According to PBEsol+SOC, brannerite O6Ti2U has a net moment per formula unit of 1.62 μB.
According to DFT-r2SCAN, hexagonal Br6CaPb2 (P-62m, #189) has a net moment per formula unit of 0.00 μB.